Computed values

Formula & Space group & Case & Theory & Remark & Result \\
\hline
monoclinic NbInO4 & - & vanadium replacing niobium & r2SCAN with HSE06 band edges & - & transition level (+4/+3) above E_v 0.50 eV; transition level (+4/+3) below E_c 4.30 eV; triple donor level (+3/+2) above E_v 0.54 eV; triple donor level (+3/+2) below E_c 4.27 eV; transition level (+2/0) above E_v 0.92 eV; transition level (+2/0) below E_c 3.89 eV \\
MoNdO4Br & P-1, #2 & molybdenum-on-neodymium antisite defect, crystallographic site 2i, (x, y, z) = (0.1, 0.36, 0.23) & r2SCAN with HSE06 band edges & further charges may be stable; 4f levels left out & triple donor level (+3/+2) above E_v 0.07 eV; triple donor level (+3/+2) below E_c 3.00 eV; double donor level (+2/+1) above E_v 0.89 eV; double donor level (+2/+1) below E_c 2.17 eV; donor level (+1/0) above E_v 1.17 eV; donor ionization energy (+1/0) 1.90 eV \\
bixbyite In2O3 & - & complex of a vacant indium site and silicon replacing indium & hybrid DFT (HSE06) & the host may rearrange around Si_In–v_In(+1) & transition level (+1/-2) above E_v 1.93 eV; transition level (+1/-2) below E_c 0.67 eV \\
orthorhombic Zr3N4 & - & vacant zirconium site, on the 4c site with fractional coordinates (0.23, 0.25, 0.85) & r2SCAN with HSE06 band edges & - & transition level (+2/-4) above E_v 0.74 eV; transition level (+2/-4) below E_c 1.24 eV \\
SrBa5O6 & C2/m, #12 & thulium replacing strontium & r2SCAN with HSE06 band edges & further charges may be stable; 4f levels left out & donor level (+1/0) above E_v 3.48 eV; donor ionization energy (+1/0) 0.00 eV \\
kyanite-type Al2GeO5 & - & aluminum-on-germanium antisite defect, crystallographic site 2i, (x, y, z) = (0.31, 0.29, 0.67) & r2SCAN with HSE06 band edges & further charges may be stable & acceptor ionization energy (0/-1) 1.83 eV; acceptor level (0/-1) below E_c 4.21 eV \\
GaNdBaO4 & P212121, #19 & gallium-on-neodymium antisite defect & DD-RSH-CAM & 4f levels left out & donor level (+1/0) above E_v 1.71 eV; donor ionization energy (+1/0) 5.04 eV; acceptor ionization energy (0/-1) 4.45 eV; acceptor level (0/-1) below E_c 2.29 eV; double acceptor level (-1/-2) above E_v 4.48 eV; double acceptor level (-1/-2) below E_c 2.27 eV \\
In2CaO4 & Fd-3m, #227 & native indium interstitial & r2SCAN with HSE06 band edges & - & donor level (+1/0) above E_v 3.51 eV; donor ionization energy (+1/0) 0.05 eV \\